Calculated properties

* ScInVCl6 in P-31c: r2SCAN with spin–orbit coupling orbital moment of V for c-axis magnetisation -0.025 μB, m_orb(V) for M ∥ [1 −1 0] -0.024 μB
* MnTeSe4 in C2/m: r2SCAN with spin–orbit coupling Mn orbital moment for magnetization along the b axis 0.030 μB
* YCr(BO3)2 in R-3: r2SCAN with spin–orbit coupling orbital moment of Cr for c-axis magnetisation -0.025 μB, μ_orb of Cr (spins ∥ a) -0.027 μB
* Zr2VNi9 in P4/mmm: r2SCAN with spin–orbit coupling orbital moment of V for c-axis magnetisation -0.017 μB